| compound | space group | functional | result |
|---|---|---|---|
| Fe2Pd5Pt4 | P2/m | r²SCAN | formation energy relative to the convex hull 86 meV/atom; cohesive energy (E_coh) 4.89 eV per atom; total DOS at the Fermi energy 0.88 per eV per atom; bare Sommerfeld coefficient 22.9 mJ/(mol K²); ρ_calc 14.39 g/cm^3; spin-orbit-corrected formation energy per atom -0.105 eV per atom |
| Au5Zn4Ga | P4/mmm | r²SCAN | formation energy relative to the convex hull 53 meV/atom; cohesive energy (E_coh) 2.76 eV per atom; total DOS at the Fermi energy 0.22 per eV per atom; bare Sommerfeld coefficient 5.3 mJ/(mol K²); ρ_calc 13.73 g/cm^3; spin-orbit-corrected formation energy per atom -0.181 eV per atom |
| YMg14Nb | Amm2 | r²SCAN | formation energy relative to the convex hull 98 meV/atom; cohesive energy (E_coh) 2.08 eV per atom; total DOS at the Fermi energy 0.45 per eV per atom; bare Sommerfeld coefficient 17.0 mJ/(mol K²); ρ_calc 2.36 g/cm^3 |
| Pd6PtAu | C2/m | r²SCAN | formation energy relative to the convex hull 8 meV/atom; cohesive energy (E_coh) 4.25 eV per atom; total DOS at the Fermi energy 1.25 per eV per atom; bare Sommerfeld coefficient 23.52 mJ/(mol K²); ρ_calc 13.98 g/cm^3; spin-orbit-corrected formation energy per atom -0.042 eV per atom |
| Ti2Rh5Sn | Pbam | r²SCAN | formation energy relative to the convex hull 0.0 meV/atom; cohesive energy (E_coh) 5.77 eV per atom; total DOS at the Fermi energy 0.38 per eV per atom; bare Sommerfeld coefficient 7.12 mJ/(mol K²); ρ_calc 10.25 g/cm^3; spin-orbit-corrected formation energy per atom -0.787 eV per atom |
| La8PdGa2 | C2/m | r²SCAN | formation energy relative to the convex hull 29 meV/atom; cohesive energy (E_coh) 4.16 eV per atom; total DOS at the Fermi energy 0.76 per eV per atom; bare Sommerfeld coefficient 19.6 mJ/(mol K²); ρ_calc 6.68 g/cm^3 |
| CrMn3Pt12 | P4/mmm | r²SCAN | formation energy relative to the convex hull 2 meV/atom; cohesive energy (E_coh) 5.55 eV per atom; total DOS at the Fermi energy 0.83 per eV per atom; bare Sommerfeld coefficient 31.2 mJ/(mol K²); ρ_calc 17.82 g/cm^3; spin-orbit-corrected formation energy per atom -0.448 eV per atom |
| ZrBe | Cmcm | r²SCAN | formation energy relative to the convex hull 64 meV/atom; cohesive energy (E_coh) 4.84 eV per atom; total DOS at the Fermi energy 0.72 per eV per atom; bare Sommerfeld coefficient 3.40 mJ/(mol K²); ρ_calc 5.13 g/cm^3 |